First-principles data

formula, symmetry, case, theory, remark, result
BiSc(BO₃)₂, "R3̄, no. 148", "Pb substituting for Bi, optimal growth conditions for forming the defect", r²SCAN with HSE06 band edges, -, formation energy with Fermi level at valence band top (charge 0) 0.92 eV; formation energy with Fermi level at valence band top (charge -1) 2.30 eV
In₂SnS, "I4̄2d, no. 122", holes in the valence band, r²SCAN + SOC, "The undoped crystal's own electrons and holes change the coefficient by 10 μV/K or more up to 10¹⁹ per cm³ at 300 K, up to 10²⁰ at 600 K and up to 10²⁰ at 900 K, and the second set's often at heavier doping and lower temperature too. Those values, of which some even have their sign reversed, hang on the gap, and on giving electrons and holes the same relaxation time. r2SCAN can close a real gap. HSE06 gives these bands a gap of 0.25 eV", Seebeck coefficient at 300 K (doping 1e+18 per cm³) -43 μV/K; Seebeck coefficient at 300 K (doping 1e+19 per cm³) 145 μV/K; Seebeck coefficient at 300 K (doping 1e+20 per cm³) 183 μV/K; Seebeck coefficient at 300 K (doping 1e+21 per cm³) 77 μV/K
CsFe₂Se₃, "Cmcm, no. 63", "(130) surface plane, Se-terminated, with Se beneath, from the bulk band edges", HSE06, -, surface electron affinity 3.75 eV
Ba₂ReH₇, "Fmm2, no. 42", -, r²SCAN, -, mean electron mass 0.94 m_e
Pb₆S₂Se₃Te, "P2/m, no. 10", -, r²SCAN, doubtful, hole mass (harmonic mean over directions) 0.138 m_e
BiSbSe3, Pnma, -, HSE06+D3, -, calculated least direct gap 1.27 eV; density 7.25 g/cm³; energy above competing phases -2 meV/atom
HfPd6Zn5, Cmmm, -, r²SCAN, -, shear modulus 55.0 GPa; Young's modulus 148 GPa; Poisson ratio 0.35; density 10.8 g/cm³; hydrostatic bulk modulus 160 GPa; universal anisotropy index 1.0
Sc2InS4, Fd-3m, -, r²SCAN, -, energy of formation -1.72 eV/atom
YPtGa, Pnma, "(001) surface, ending in Y over Pt", r²SCAN, -, outer atoms move out from slab middle (Y) -0.22 Å
LaGaTe2, P21/m, "Br on Te's site, site 2e at 0.7 0.25 0.42", HSE06, -, transition level above valence band (+1/0) 1.52 eV; transition level below conduction band (+1/0) 0.00 eV
potassium hexabromoplatinate, "P4/mnc, no. 128", -, PBEsol, -, calculated smallest direct gap 1.354 eV
La₂Pd₄Ga₃Al, "P4̄m2, no. 115", -, r²SCAN, -, reflectance (450 nm) 44 %; reflectance (550 nm) 58 %; reflectance (633 nm) 62 %; reflectance (650 nm) 62 %